Pu2AcTl3Se6 (C2/m, no. 12) by r2SCAN+rVV10 => 6s orbital population per Tl atom (occupied states) 1.9, centre of gravity of the occupied Tl 6s states with respect to the top of the valence band -4.67 eV, 6p orbital population per Tl atom (occupied states) 0.9, 6d orbital population per Ac atom (occupied states) 1.8, 5f orbital population per Ac atom (occupied states) 0.4, centre of gravity of the occupied Ac 5f states with respect to the top of the valence band -2.29 eV
Sr5Pd3 (I4/mcm) by r²SCAN => 4d orbital population per Pd atom (occupied states) 9.7, occupied Pd 4d band center relative to the Fermi level -2.66 eV
Cd2Au4Ce (I4/mmm, no. 139) by r²SCAN => 5d orbital population per Ce atom (occupied states) 2.4, occupied Ce 5d band center relative to the Fermi level -2.95 eV, 4f orbital population per Ce atom (occupied states) 1.2, occupied Ce 4f band center relative to the Fermi level -0.55 eV, 5d orbital population per Au atom (occupied states) 9.7, occupied Au 5d band center relative to the Fermi level -4.69 eV
RuRbBrCl6 (P1, no. 1) by r2SCAN+rVV10 => 3p orbital population per Cl atom (occupied states) 5.3, centre of gravity of the occupied Cl 3p states with respect to the top of the valence band -2.85 eV
LaRu2IrB2 (Cmmm) by r²SCAN => 4d orbital population per Ru atom (occupied states) 7.2, occupied Ru 4d band center relative to the Fermi level -2.40 eV, 2p orbital population per B atom (occupied states) 2.4, occupied B 2p band center relative to the Fermi level -3.99 eV
HfMn6Ga2Sn4 (P6/mmm) by r²SCAN => 4p orbital population per Ga atom (occupied states) 2.7, occupied Ga 4p band center relative to the Fermi level -3.19 eV, 5s orbital population per Sn atom (occupied states) 1.5, occupied Sn 5s band center relative to the Fermi level -7.57 eV, 5p orbital population per Sn atom (occupied states) 2.9, occupied Sn 5p band center relative to the Fermi level -3.45 eV
Rh8Pt2Sn (C2/m) by r²SCAN => 5p orbital population per Sn atom (occupied states) 2.6, occupied Sn 5p band center relative to the Fermi level -4.53 eV
Pt3ScCa2Ge4 (P-4m2, no. 115) by r²SCAN => 4p orbital population per Ge atom (occupied states) 3.1, occupied Ge 4p band center relative to the Fermi level -3.13 eV
Mn9YSi2 (I41/amd, no. 141) by r²SCAN => 4d orbital population per Y atom (occupied states) 2.2, occupied Y 4d band center relative to the Fermi level -2.22 eV, 3d orbital population per Mn atom (occupied states) 5.7, occupied Mn 3d band center relative to the Fermi level -3.07 eV, 3p orbital population per Si atom (occupied states) 3.5, occupied Si 3p band center relative to the Fermi level -3.80 eV
CuBa2As3 (Fmmm, no. 69) by r2SCAN+rVV10 => 5p orbital population per Ba atom (occupied states) 6.0, occupied Ba 5p band center relative to the Fermi level -13.46 eV, 3d orbital population per Cu atom (occupied states) 9.7, occupied Cu 3d band center relative to the Fermi level -3.20 eV, 4s orbital population per As atom (occupied states) 1.8, occupied As 4s band center relative to the Fermi level -10.56 eV
SnAg2BaSe3S (P1, no. 1) by r2SCAN+rVV10 => 4d orbital population per Ag atom (occupied states) 9.8, centre of gravity of the occupied Ag 4d states with respect to the top of the valence band -4.31 eV, 5p orbital population per Ba atom (occupied states) 6.0, centre of gravity of the occupied Ba 5p states with respect to the top of the valence band -13.73 eV, 5s orbital population per Sn atom (occupied states) 1.2, centre of gravity of the occupied Sn 5s states with respect to the top of the valence band -9.32 eV
Au5Sn (R32) by r²SCAN => 5d orbital population per Au atom (occupied states) 9.7, occupied Au 5d band center relative to the Fermi level -4.52 eV, 5s orbital population per Sn atom (occupied states) 1.7, occupied Sn 5s band center relative to the Fermi level -7.37 eV, 5p orbital population per Sn atom (occupied states) 2.8, occupied Sn 5p band center relative to the Fermi level -4.44 eV
Pd3Rb4Br10 (I4/mmm, no. 139) by r2SCAN+rVV10 => 4p orbital population per Rb atom (occupied states) 6.0, occupied Rb 4p band center relative to the Fermi level -10.26 eV, 4d orbital population per Pd atom (occupied states) 8.9, occupied Pd 4d band center relative to the Fermi level -2.54 eV, 4p orbital population per Br atom (occupied states) 5.5, occupied Br 4p band center relative to the Fermi level -2.58 eV
Mg19Ca5Si12 (P-62m, no. 189) by r²SCAN => 3p orbital population per Si atom (occupied states) 4.5, occupied Si 3p band center relative to the Fermi level -2.22 eV
CuPd6Sb (C2/m, no. 12) by r²SCAN => 4d orbital population per Pd atom (occupied states) 9.4, occupied Pd 4d band center relative to the Fermi level -2.65 eV, 3d orbital population per Cu atom (occupied states) 9.8, occupied Cu 3d band center relative to the Fermi level -1.91 eV, 5s orbital population per Sb atom (occupied states) 1.5, occupied Sb 5s band center relative to the Fermi level -10.29 eV
PbTeO3 (P41) by r²SCAN => 5p orbital population per Te atom (occupied states) 2.0, centre of gravity of the occupied Te 5p states with respect to the top of the valence band -3.94 eV, 2p orbital population per O atom (occupied states) 5.0, centre of gravity of the occupied O 2p states with respect to the top of the valence band -2.40 eV
Cr3YBa2O8 (P4/mmm, no. 123) by r2SCAN+U => 2p orbital population per O atom (occupied states) 5.1, occupied O 2p band center relative to the Fermi level -3.84 eV
Ir2CeB2 (Fddd, no. 70) by r²SCAN => 2p orbital population per B atom (occupied states) 2.4, occupied B 2p band center relative to the Fermi level -4.47 eV
Sr3Se2S (Immm, no. 71) by r2SCAN+rVV10 => 4p orbital population per Se atom (occupied states) 5.5, centre of gravity of the occupied Se 4p states with respect to the top of the valence band -1.14 eV, 3p orbital population per S atom (occupied states) 5.5, centre of gravity of the occupied S 3p states with respect to the top of the valence band -1.32 eV
Ni4Sb3As (P-6m2) by r²SCAN => 3d orbital population per Ni atom (occupied states) 8.9, occupied Ni 3d band center relative to the Fermi level -2.32 eV, 5s orbital population per Sb atom (occupied states) 1.7, occupied Sb 5s band center relative to the Fermi level -10.05 eV, 5p orbital population per Sb atom (occupied states) 3.4, occupied Sb 5p band center relative to the Fermi level -4.15 eV
Y2Te4SO14 (P-1, no. 2) by r²SCAN => 4d orbital population per Y atom (occupied states) 1.1, centre of gravity of the occupied Y 4d states with respect to the top of the valence band -3.13 eV, 5s orbital population per Te atom (occupied states) 1.4, centre of gravity of the occupied Te 5s states with respect to the top of the valence band -7.85 eV, 5p orbital population per Te atom (occupied states) 1.9, centre of gravity of the occupied Te 5p states with respect to the top of the valence band -4.04 eV
Y6Se5S (C2/m) by r²SCAN => 4d orbital population per Y atom (occupied states) 2.2, 4p orbital population per Se atom (occupied states) 4.6, occupied Se 4p band center relative to the Fermi level -5.07 eV, 3p orbital population per S atom (occupied states) 4.4, occupied S 3p band center relative to the Fermi level -5.84 eV
Mg5Ti (Pmma) by r²SCAN => 3d orbital population per Ti atom (occupied states) 3.1, occupied Ti 3d band center relative to the Fermi level -1.01 eV
Ir2BaBP (I4mm, no. 107) by r²SCAN => 3p orbital population per P atom (occupied states) 3.8, occupied P 3p band center relative to the Fermi level -4.98 eV